First-principles data

* Mn$_{2}$Ga$_{5}$ (P4/mbm, No. 127): r²SCAN volume of the unit cell 207.9 Å³, number of atoms in the cell 14, volume per atom 14.85 Å³
* Hf$_{2}$B$_{2}$N (P6$_{3}$/mmc, No. 194): r²SCAN volume of the unit cell 106.0 Å³, number of formula units Z 2
* HfZr$_{2}$N$_{3}$ (I4/mmm, No. 139): GGA-PBE volume of the unit cell 143.9 Å³, number of formula units Z 2
* BaLa$_{2}$Se$_{4}$ (C2/m, No. 12): HSEsol volume of the unit cell (Z = 2) 504.1 Å³
* Ba$_{2}$SrSc (F$\bar{4}$3m, No. 216): r²SCAN volume of the unit cell (Z = 4) 757.3 Å³, volume per atom 47.33 Å³
* Sn$_{3}$SiO$_{8}$ (P2/m, No. 10): GGA-PBEsol volume of the unit cell 132.4 Å³, number of formula units Z 1
* CO$_{2}$ (Cc, No. 9): TM volume of the unit cell (24 atoms) 188.2 Å³
* K$_{3}$As$_{2}$ (P2$_{1}$, No. 4): r²SCAN+rVV10 volume of the unit cell (Z = 4) 753.4 Å³
* Ru$_{3}$Rh$_{5}$ (Pmm2, No. 25): r²SCAN volume of the unit cell (Z = 1) 109.2 Å³, volume per atom 13.65 Å³
* AgZn$_{2}$AlO$_{4}$ (Pmn2$_{1}$, No. 31): r²SCAN volume of the unit cell 195.0 Å³, number of atoms in the cell 16
* TaAu$_{5}$ (P4/mmm, No. 123): WC volume of the unit cell (6 atoms) 104.1 Å³
* Li7Sr8Mg2MnGa8Al14N31 (P1): r²SCAN volume of the unit cell 857.7 Å³, number of formula units Z 1
* CsCl-type CuPd: AM05 volume of the unit cell 25.66 Å³, number of formula units Z 1
* willemite-II Si3N4 (I-43d): WC volume of the unit cell 270.5 Å³, number of atoms in the cell 28
* BaHCl (P4/nmm, No. 129): rev-vdW-DF2 volume of the unit cell 136.9 Å³, number of atoms in the cell 6
* Gd$_{4}$O$_{5}$Se (P$\bar{3}$m1, No. 164): r²SCAN volume of the unit cell 160.2 Å³, number of formula units Z 1, volume per atom 16.02 Å³
* ZrFe$_{4}$B (P6/mmm, No. 191): r²SCAN volume of the unit cell 147.4 Å³, number of formula units Z 2
* Co$_{5}$Cu$_{2}$ (C2/m, No. 12): SevenNet-0 (machine-learned potential) volume of the unit cell (14 atoms) 155.9 Å³, volume per atom 11.13 Å³
* Co6PtPd (P4/mmm): MACE-MPA-0 (machine-learned potential) volume of the unit cell (Z = 1) 97.68 Å³
* Sn$_{2}$MgO$_{3}$ (Pmn2$_{1}$, No. 31): PET-OMAD-S (machine-learned potential) volume of the unit cell 224.1 Å³, number of atoms in the cell 12
* Sc$_{2}$CrO$_{6}$ (I$\bar{4}$2m, No. 121): GGA-PBEsol volume of the unit cell 205.8 Å³, number of atoms in the cell 18, volume per atom 11.43 Å³
* MgAl$_{3}$O (Pm$\bar{3}$m, No. 221): GGA-PBEsol volume of the unit cell (Z = 1) 79.60 Å³, volume per atom 15.92 Å³
* Ca$_{5}$Zr$_{3}$Nb$_{2}$C$_{4}$O$_{6}$ (R$\bar{3}$m, No. 166): r²SCAN volume of the unit cell (hexagonal axes) 768.6 Å³, number of formula units Z 3, volume per atom 12.81 Å³
* YScPd$_{2}$ (Fm$\bar{3}$m, No. 225): HSE volume of the unit cell (16 atoms) 317.3 Å³